DFT results

DFT (LDA) gives Cu4CaBaSi4 (Cmmm, no. 65) a unit cell volume of 331.9 Å³, a number of atoms in the cell of 20 and a volume per atom of 16.59 Å³. r²SCAN+rVV10 predicts that Bi2BaTe4 (Pnma, no. 62) has a cell volume (28 atoms) of 1030 Å³. PBE0 predicts that chalcopyrite ZnGeSb2 has a volume of the conventional unit cell (Z = 4) of 456.9 Å³. DFT-r2SCAN gives Ga4N2AsSb (P-4m2, no. 115) a cell volume V (Z = 1) of 141.4 Å³. PET-OMat-S (machine-learned potential) predicts that NiCoFe2Ge8 (Immm, no. 71) has a cell volume (24 atoms) of 411.4 Å³. DFT-PBEsol gives KCs2SbF6 (Fm-3m, no. 225) a unit-cell volume (Z = 4) of 843.1 Å³. DFT-r2SCAN predicts that Ge4SSeTe2 (R-3m, no. 166) has a cell volume (hexagonal axes) of 568.1 Å³, a number of formula units Z of 3 and a volume per atom of 23.67 Å³. DFT-r2SCAN gives AgBa2Si3 (Fddd, no. 70) a unit cell volume of 2559 Å³, a number of atoms in the cell of 96 and a volume per atom of 26.66 Å³. PET-OMAD-S (machine-learned potential) predicts that O3-ScNaO2 (R-3m, no. 166) has a volume of the conventional unit cell (hexagonal axes) of 139.3 Å³, a number of atoms in the cell of 12 and a volume per atom of 11.61 Å³. r²SCAN+SOC gives Ba4Mg3Cd (P4/mmm) a unit cell volume (8 atoms) of 326.6 Å³. HSEsol gives TlCl2 (I41/a) a unit cell volume (Z = 8) of 742.6 Å³ and a volume per atom of 30.94 Å³. r²SCAN+rVV10 predicts that PbSiCSn (R3m, no. 160) has a unit cell volume (hexagonal axes, 24 atoms) of 498.2 Å³. DFT-PBE gives Ga2AlIn3Cu6O12 (P-31m, no. 162) a volume of the conventional unit cell of 303.5 Å³ and a number of formula units Z of 1. DFT-r2SCAN predicts that Sc2ZnO4 spinel has a conventional cell volume (Z = 8) of 664.7 Å³. DFT-HSE06 predicts that PtMn2Ge (P4/mmm, no. 123) has a cell volume of 62.59 Å³ and a number of formula units Z of 1. PET-OMat-S (machine-learned potential) gives Mn2Cr (Fmmm, no. 69) a unit cell volume of 133.9 Å³ and a number of atoms in the cell of 12. PET-MAD-S 1.6 (machine-learned potential) predicts that InPd4Sb3 (Imm2) has a volume of the conventional unit cell of 328.7 Å³, a number of atoms in the cell of 16 and a volume per atom of 20.55 Å³. DFT-r2SCAN gives Ge2SnS3 (P-3m1, no. 164) a unit cell volume of 126.9 Å³ and a number of atoms in the cell of 6. DFT-r2SCAN predicts that GaCuO (P4/nmm, no. 129) has a volume of the conventional unit cell (Z = 2) of 72.48 Å³. DFT-r2SCAN gives BaEuIrZn6 (P3m1) a unit cell volume (Z = 1) of 182.1 Å³. DFT-r2SCAN gives Sr2ZrSe4 (Pbam) a cell volume V (14 atoms) of 400.5 Å³. DFT-r2SCAN predicts that AlMoB4 (P6/mmm, no. 191) has a volume of the conventional unit cell (6 atoms) of 51.50 Å³. DFT-PBEsol gives L21-AlNi2Ti a unit cell volume (Z = 4) of 197.8 Å³. DFT-r2SCAN predicts that Mn7RbGe2 (Cmcm, no. 63) has a unit cell volume (Z = 4) of 821.6 Å³. PET-OMAD-S (machine-learned potential) gives TiZrMo2Si4 (Pm, no. 6) a unit cell volume of 117.8 Å³ and a number of formula units Z of 1. AM05 gives SrGaNO2 (P4/mmm) a volume of the conventional unit cell (Z = 1) of 61.87 Å³. DFT (LDA) predicts that GeBi2I2 (R-3m, no. 166) has a conventional cell volume (hexagonal axes) of 487.6 Å³ and a number of atoms in the cell of 15. PET-OMAD-S (machine-learned potential) predicts that Pb5S2SeTe2 (C2/m, no. 12) has a cell volume of 584.1 Å³, a number of atoms in the cell of 20 and a volume per atom of 29.21 Å³. DFT-PBEsol gives KRhSe2 (R-3m) a unit cell volume (hexagonal axes) of 267.5 Å³, a number of formula units Z of 3 and a volume per atom of 22.30 Å³. DFT-PBE gives MgCd2SSe2 (I-4m2, no. 119) a cell volume V (Z = 2) of 330.1 Å³. SCAN+rVV10 predicts that KMgP (P4/nmm) has a unit-cell volume (Z = 2) of 146.9 Å³. PET-MAD-S 1.6+D3(BJ) (machine-learned potential) predicts that NaNO3 (R3m, no. 160) has a unit cell volume (hexagonal axes) of 172.9 Å³ and a number of formula units Z of 3.